First-principles data

Calculations on LiC₂HO₂ [P1̄, No. 2] with PET-MAD-S 1.6 (machine-learned potential) yield a unit cell volume (12 atoms) of 117.6 Å³. With HSE06, we obtain for orthorhombic perovskite strontium hafnate [Pnma, No. 62] a unit cell volume of 273.0 Å³ and a number of formula units Z of 4. Calculations on BaRh₂B₂ [I4/mmm, No. 139] with PET-OMat-S (machine-learned potential) yield a unit cell volume of 178.6 Å³ and a number of atoms in the cell of 10. With GGA-PBE, we obtain for lithium tantalate [C2/c, No. 15] a unit cell volume (Z = 8) of 493.9 Å³. With SevenNet-l3i5 (machine-learned potential), we obtain for ScGaN2 [Fd-3m] a unit cell volume of 686.3 Å³ and a number of atoms in the cell of 64. Calculations on rock-salt indium nitride [Fm3̄m, No. 225] with LDA yield a unit cell volume of 99.27 Å³, a number of atoms in the cell of 8 and a volume per atom of 12.41 Å³. Calculations on CrTaOCl5 [P1] with r2SCAN+U yield a unit cell volume of 178.9 Å³ and a number of atoms in the cell of 8. Calculations on D019 WCo₃ with r2SCAN+rVV10 yield a unit cell volume (Z = 2) of 89.96 Å³. Calculations on Cd₂STe [Cm, No. 8] with GGA-PBE yield a unit cell volume of 495.5 Å³ and a number of formula units Z of 4. With PET-OMat-S (machine-learned potential), we obtain for ordered In₀.₅Ga₀.₅As₀.₅Sb₀.₅ [R3m, No. 160] a unit cell volume (hexagonal axes) of 357.7 Å³ and a number of atoms in the cell of 12. Calculations on SnCaF4 [P4/mmm] with PET-MAD-S 1.6+D3(BJ) (machine-learned potential) yield a unit cell volume of 88.43 Å³ and a number of formula units Z of 1. With LDA, we obtain for Rb₂CsIrO₆ [Fm3̄m, No. 225] a unit cell volume (Z = 4) of 752.2 Å³.